{"compound": "cadmium oxide (CdO)", "space_group": "R3m", "method": "r2SCAN + spin-orbit coupling", "remark": "The undoped crystal's own electrons and holes change the coefficient by 10 μV/K or more up to 10¹⁹ per cm³ at 300 K, up to 10²⁰ at 600 K and up to 10²⁰ at 900 K, and the second set's often at heavier doping and lower temperature too. Those values, of which some even have their sign reversed, hang on the gap, and on giving electrons and holes the same relaxation time. r2SCAN usually makes a gap too narrow. HSE06 gives these bands a gap of 1.05 eV", "relaxation-time-normalized electrical conductivity of the undoped crystal parallel to the a axis at 300 K [×10¹⁸ per Ω m s]": 0.22, "relaxation-time-normalized electrical conductivity of the undoped crystal parallel to the a axis at 600 K [×10¹⁸ per Ω m s]": 1.2, "relaxation-time-normalized electrical conductivity of the undoped crystal parallel to the a axis at 900 K [×10¹⁸ per Ω m s]": 2.8, "intrinsic electrical conductivity in the c direction divided by the relaxation time at 600 K [×10¹⁸ per Ω m s]": 1.0, "intrinsic electrical conductivity in the c direction divided by the relaxation time at 900 K [×10¹⁸ per Ω m s]": 2.4}
{"compound": "Ag₃Bi₃TiS₈", "space_group": "R3̄m", "method": "r2SCAN + spin-orbit coupling", "remark": "The undoped crystal's own electrons and holes change the coefficient by 10 μV/K or more up to 10¹⁸ per cm³ at 600 K and up to 10¹⁹ at 900 K, and the second set's often at heavier doping and lower temperature too. Those values hang on the gap, and on giving electrons and holes the same relaxation time. r2SCAN usually makes a gap too narrow. HSE06 gives these bands a gap of 0.89 eV", "intrinsic σ/τ at 300 K [×10¹⁸ per Ω m s]": 0.00025, "intrinsic σ/τ at 600 K [×10¹⁸ per Ω m s]": 0.14, "intrinsic σ/τ at 900 K [×10¹⁸ per Ω m s]": 1.3}
{"compound": "NaCl-type thulium phosphide", "method": "HSE06 hybrid DFT", "intrinsic σ/τ at 300 K [×10¹⁸ per Ω m s]": 66, "intrinsic σ/τ at 600 K [×10¹⁸ per Ω m s]": 68, "intrinsic σ/τ at 900 K [×10¹⁸ per Ω m s]": 71}
{"compound": "cristobalite-like germanium diselenide", "space_group": "I4̄2d", "method": "r2SCAN + spin-orbit coupling", "intrinsic σ/τ at 900 K [×10¹⁸ per Ω m s]": 0.00014}
{"compound": "Ti₃Ni₄Sb₄", "space_group": "I4̄2m", "method": "HSE06 + spin-orbit coupling", "relaxation-time-normalized electrical conductivity of the undoped crystal parallel to the a axis at 600 K [×10¹⁸ per Ω m s]": 0.0041, "relaxation-time-normalized electrical conductivity of the undoped crystal parallel to the a axis at 900 K [×10¹⁸ per Ω m s]": 0.10, "intrinsic electrical conductivity in the c direction divided by the relaxation time at 600 K [×10¹⁸ per Ω m s]": 0.0043, "intrinsic electrical conductivity in the c direction divided by the relaxation time at 900 K [×10¹⁸ per Ω m s]": 0.12}
{"compound": "Ag₂SiS₃", "space_group": "Cmc2₁", "method": "r2SCAN + spin-orbit coupling", "relaxation-time-normalized electrical conductivity of the undoped crystal parallel to the a axis at 900 K [×10¹⁸ per Ω m s]": 0.00016, "σ_b/τ (undoped, 900 K) [×10¹⁸ per Ω m s]": 0.00015, "intrinsic electrical conductivity in the c direction divided by the relaxation time at 900 K [×10¹⁸ per Ω m s]": 0.00021}
{"compound": "silicon monotelluride (SiTe)", "space_group": "Cm", "method": "r2SCAN + spin-orbit coupling", "remark": "The undoped crystal's own electrons and holes change the coefficient by 10 μV/K or more up to 10¹⁸ per cm³ at 600 K and up to 10¹⁹ at 900 K, and the second set's often at heavier doping and lower temperature too. Those values, of which some even have their sign reversed, hang on the gap, and on giving electrons and holes the same relaxation time. r2SCAN usually makes a gap too narrow. HSE06 gives these bands a gap of 0.92 eV", "intrinsic conductivity per relaxation time σ/τ at 300 K along the least conductive axis [×10¹⁸ per Ω m s]": 4.3e-06, "intrinsic conductivity per relaxation time σ/τ at 600 K along the least conductive axis [×10¹⁸ per Ω m s]": 0.0047, "intrinsic conductivity per relaxation time σ/τ at 900 K along the least conductive axis [×10¹⁸ per Ω m s]": 0.069}
{"compound": "Tl2GeS3", "space_group": "P-1", "method": "r2SCAN + spin-orbit coupling", "intrinsic σ/τ at 900 K [×10¹⁸ per Ω m s]": 0.00027}
{"compound": "Ba₂TeSe₃", "space_group": "Immm", "method": "HSE06 + spin-orbit coupling", "relaxation-time-normalized electrical conductivity of the undoped crystal parallel to the a axis at 300 K [×10¹⁸ per Ω m s]": 47, "relaxation-time-normalized electrical conductivity of the undoped crystal parallel to the a axis at 600 K [×10¹⁸ per Ω m s]": 46, "relaxation-time-normalized electrical conductivity of the undoped crystal parallel to the a axis at 900 K [×10¹⁸ per Ω m s]": 46, "σ_b/τ (undoped, 300 K) [×10¹⁸ per Ω m s]": 770, "σ_b/τ (undoped, 600 K) [×10¹⁸ per Ω m s]": 740, "σ_b/τ (undoped, 900 K) [×10¹⁸ per Ω m s]": 720}
{"compound": "LiDyGe", "space_group": "P6̄2m", "method": "r2SCAN + spin-orbit coupling", "remark": "The undoped crystal's own electrons and holes change the coefficient by 10 μV/K or more up to 10²⁰ per cm³ at 300 K, up to 10²⁰ at 600 K and up to 10²¹ at 900 K, and the second set's often at heavier doping and lower temperature too. Those values, of which some even have their sign reversed, hang on the overlap, and on giving electrons and holes the same relaxation time. r2SCAN can close a real gap. In the DFT code and without spin-orbit coupling, HSE06 gives these bands no gap", "relaxation-time-normalized electrical conductivity of the undoped crystal parallel to the a axis at 300 K [×10¹⁸ per Ω m s]": 5.1, "relaxation-time-normalized electrical conductivity of the undoped crystal parallel to the a axis at 600 K [×10¹⁸ per Ω m s]": 7.2, "relaxation-time-normalized electrical conductivity of the undoped crystal parallel to the a axis at 900 K [×10¹⁸ per Ω m s]": 9.3, "intrinsic electrical conductivity in the c direction divided by the relaxation time at 300 K [×10¹⁸ per Ω m s]": 23, "intrinsic electrical conductivity in the c direction divided by the relaxation time at 600 K [×10¹⁸ per Ω m s]": 35, "intrinsic electrical conductivity in the c direction divided by the relaxation time at 900 K [×10¹⁸ per Ω m s]": 48}
{"compound": "Ba₅Sb₂OSe", "space_group": "P4/mmm", "method": "r2SCAN + spin-orbit coupling", "remark": "The undoped crystal's own electrons and holes change the coefficient by 10 μV/K or more up to 10¹⁸ per cm³ at 900 K, and the second set's often at heavier doping and lower temperature too. Those values hang on the gap, and on giving electrons and holes the same relaxation time. r2SCAN usually makes a gap too narrow", "relaxation-time-normalized electrical conductivity of the undoped crystal parallel to the a axis at 600 K [×10¹⁸ per Ω m s]": 0.0041, "relaxation-time-normalized electrical conductivity of the undoped crystal parallel to the a axis at 900 K [×10¹⁸ per Ω m s]": 0.072, "intrinsic electrical conductivity in the c direction divided by the relaxation time at 600 K [×10¹⁸ per Ω m s]": 0.00056, "intrinsic electrical conductivity in the c direction divided by the relaxation time at 900 K [×10¹⁸ per Ω m s]": 0.011}
{"compound": "W2Se3S", "space_group": "P-6m2", "method": "r2SCAN + spin-orbit coupling", "remark": "The undoped crystal's own electrons and holes change the coefficient by 10 μV/K or more up to 10¹⁸ per cm³ at 600 K and up to 10¹⁹ at 900 K, and the second set's often at heavier doping and lower temperature too. Those values, of which some even have their sign reversed, hang on the gap, and on giving electrons and holes the same relaxation time. r2SCAN usually makes a gap too narrow. HSE06 gives these bands a gap of 0.77 eV", "intrinsic σ/τ at 300 K [×10¹⁸ per Ω m s]": 6.8e-05, "intrinsic σ/τ at 600 K [×10¹⁸ per Ω m s]": 0.033, "intrinsic σ/τ at 900 K [×10¹⁸ per Ω m s]": 0.31}
{"compound": "Ba2HfS4", "space_group": "I4/mmm", "method": "r2SCAN + spin-orbit coupling", "remark": "The undoped crystal's own electrons and holes change the coefficient by 10 μV/K or more up to 10¹⁸ per cm³ at 900 K, and the second set's often at heavier doping and lower temperature too. Those values hang on the gap, and on giving electrons and holes the same relaxation time. r2SCAN usually makes a gap too narrow. HSE06 gives these bands a gap of 1.62 eV", "intrinsic σ/τ at 600 K [×10¹⁸ per Ω m s]": 0.00023, "intrinsic σ/τ at 900 K [×10¹⁸ per Ω m s]": 0.017}
{"compound": "Bi2MgS4", "space_group": "C2/m", "method": "HSE06 + spin-orbit coupling", "intrinsic σ/τ along the most conductive axis at 900 K [×10¹⁸ per Ω m s]": 0.00027, "second-largest eigenvalue of the σ/τ tensor at zero doping and 900 K [×10¹⁸ per Ω m s]": 7.9e-05, "intrinsic conductivity per relaxation time σ/τ at 900 K along the least conductive axis [×10¹⁸ per Ω m s]": 5.7e-05}
{"compound": "Ag₆Te₂Se", "space_group": "C2/m", "method": "HSE06 + spin-orbit coupling", "intrinsic σ/τ along the most conductive axis at 300 K [×10¹⁸ per Ω m s]": 0.30, "intrinsic σ/τ along the most conductive axis at 600 K [×10¹⁸ per Ω m s]": 1.7, "intrinsic σ/τ along the most conductive axis at 900 K [×10¹⁸ per Ω m s]": 3.6, "second-largest eigenvalue of the σ/τ tensor at zero doping and 300 K [×10¹⁸ per Ω m s]": 0.22, "second-largest eigenvalue of the σ/τ tensor at zero doping and 600 K [×10¹⁸ per Ω m s]": 1.4, "second-largest eigenvalue of the σ/τ tensor at zero doping and 900 K [×10¹⁸ per Ω m s]": 3.0}
{"compound": "Sn₂SeS₃", "space_group": "Cm", "method": "HSE06 + spin-orbit coupling", "intrinsic σ/τ along the most conductive axis at 900 K [×10¹⁸ per Ω m s]": 0.00047, "second-largest eigenvalue of the σ/τ tensor at zero doping and 900 K [×10¹⁸ per Ω m s]": 0.00030, "intrinsic conductivity per relaxation time σ/τ at 900 K along the least conductive axis [×10¹⁸ per Ω m s]": 9.3e-05}